amorphous Si22Se78
functional: r2SCAN+rVV10
remark: a learned potential made the glass; this method failed its lab check; its conductivities tend to be low
Allen-Feldman thermal conductivity at 600 K: 0.140 W/mK

AgMgCo2F8 in Amm2
functional: r2SCAN+U
Néel temperature TN: 46 K
magnetic transition temperature (MFA): 88 K
Weiss temperature θW: -22 K
magnon bandwidth: 83 meV
maximum magnon velocity v_max: 4.0 km/s
magnon velocity (minimum): 1.4 km/s

Ca5In2Sb6 in Pbam, at 600 K
functional: r2SCAN+rVV10
cutoff frequency for 50% of the phonon heat transport in 100 nm grains: 38 1/cm
cutoff frequency for 90% of the phonon heat transport in 100 nm grains: 96 1/cm

Mo2CoNi in Pmm2
functional: r2SCAN
theoretical band gap: 0.00 eV